Cs2HgCl2F2 (I4/mmm) was studied in r²SCAN+rVV10, where its hole effective mass in the ab plane equals 1.8 mₑ.